First-principles data

CeYbSi2O7 (C2); r2SCAN+U; volume of the conventional unit cell (22 atoms): 295.2 Å³; volume per atom: 13.42 Å³
Li2Pb3PuS6 (C2/m); r²SCAN; volume of the conventional unit cell: 565.9 Å³; number of atoms in the cell: 24
Li2LuAlO4 (I-42m); r²SCAN; volume of the conventional unit cell: 160.7 Å³; number of formula units Z: 2; volume per atom: 10.04 Å³
Ti2CN (I41/amd); r²SCAN; volume of the conventional unit cell (16 atoms): 156.6 Å³
MgNbC2O5 (C2/m); r2SCAN+rVV10; volume of the conventional unit cell (36 atoms): 474.8 Å³
LiLaBi2 (P4/nmm); PET-OMat-S (machine-learned potential); volume of the conventional unit cell (8 atoms): 230.4 Å³; volume per atom: 28.80 Å³
AlB2N3 (Amm2); rVV10; volume of the conventional unit cell: 254.8 Å³; number of formula units Z: 4
CaCuO2 (I41/amd); r2SCAN+U; volume of the conventional unit cell (32 atoms): 386.6 Å³; volume per atom: 12.08 Å³
LuBiAl2O6 (P4/mmm); PBEsol; volume of the conventional unit cell: 101.7 Å³; number of formula units Z: 1
Ge2S3Se (Pm); LDA; volume of the conventional unit cell: 116.0 Å³; number of formula units Z: 1
CaSnSe2 (P4/mmm); PET-OMAD-S (machine-learned potential); volume of the conventional unit cell: 103.8 Å³; number of formula units Z: 1
Sn2GeSiO8 (P2); SevenNet-0 (machine-learned potential); volume of the conventional unit cell (12 atoms): 124.9 Å³